First-principles data

cubic Ba2 Fe1 Ru1 Se6 (No. 225) was studied in PBEsol, where its ρ equals 6.330 g cm⁻³, its avg. NN distance r_NN equals 2.650 Å, its cell parameter a equals 9.831 Å and its average distance from the Se site to its 2 nearest neighbors equals 2.458 Å.
hexagonal Ca2 P2 Pd1 Zn1 (No. 187) was studied in r2SCAN, where its ρ equals 4.323 g cm⁻³, its avg. NN distance r_NN equals 2.580 Å, its cell parameter a equals 4.084 Å, its cell length c equals 8.349 Å and its average distance from the Zn site to its 3 nearest neighbors equals 2.358 Å.